Computed values

According to r2SCAN, Ag₈OF₆ [R-3, rhombohedral] has a bulk over shear modulus of 13.6, a longitudinal sound speed of 3.40 km/s, a transverse sound speed of 0.88 km/s, a mean sound speed of 1.00 km/s, a Debye temperature of 121 K and a minimum lattice thermal conductivity of 0.47 W/(m K).

According to r2SCAN, Ba₂Cu₂STeSe [Cm, monoclinic] has a lowest optical phonon at the zone centre (negative if imaginary) of 42.62 cm⁻¹.

At the HSE06 level, C₈H₈Cl₂CuNO₂ [P-1, triclinic] shows a calculated band gap of 2.88 eV.

According to r2SCAN, CaWN3 [C2/m] has an elastic constant (C44) of 55.1 GPa, an elastic constant (C55) of 51.0 GPa, an elastic constant (C66) of 24.0 GPa, an elastic constant (C15) of 6.1 GPa, an elastic constant (C25) of -2.6 GPa and an elastic constant (C35) of 12.6 GPa.

At the r2SCAN+rVV10 with HSE06 band edges level, wolframite-type ZnWO₄(111) on monoclinic ZrO₂(11-1), lattice match 2 shows a valence offset (film less substrate) of -0.782 eV and a conduction offset (film less substrate) of -1.64 eV.

According to HSE06, KAlSbH [R3m] (+1% biaxial strain in the (0001) plane) has a calculated band gap of 2.42 eV.

According to r2SCAN+rVV10, CuUCl₆ [C2/m, monoclinic] has a hole mass within layers of 1.5 m_e, a hole density of states mass of 3.6 m_e, an effective density of valence states at 300 K of 1.7e+20 per cm³, a distance to the next valence band of its spin of 0.48 eV and a distance to the valence top of the other spin of 0.17 eV.

At the r2SCAN level, HfCuZn2 [Cmcm] shows a permittivity at 633 nm (ε1) of -0.98 and a permittivity at 633 nm (ε2) of 20.

According to r2SCAN, MgPdAuIn [F-43m, cubic] has a nearest neighbours (Mg–Au) of 2.83 Å, a nearest neighbours (Mg–Pd) of 2.83 Å and a nearest neighbours (Pd–In) of 2.83 Å.

At the r2SCAN level, TaCrB₃ [Cmcm, orthorhombic] shows a shear modulus of 228 GPa, a Young's modulus of 530 GPa, a Poisson ratio of 0.16, a density of 9.78 g/cm³, a hydrostatic bulk modulus of 260 GPa and a universal anisotropy index of 0.10.

According to r2SCAN, SrZn2Al [Pnma] has a colour CIELAB (L*) of 79, a colour CIELAB (a*) of 1, a colour CIELAB (b*) of -1 and a colour CIELAB (C*) of 1.

According to r2SCAN, Nb₇W [I4/mmm, tetragonal] has an elastic constant (C11) of 224 GPa, an elastic constant (C12) of 196 GPa, an elastic constant (C13) of 145 GPa, an elastic constant (C33) of 273 GPa, an elastic constant (C44) of 17.8 GPa and an elastic constant (C66) of 62.5 GPa.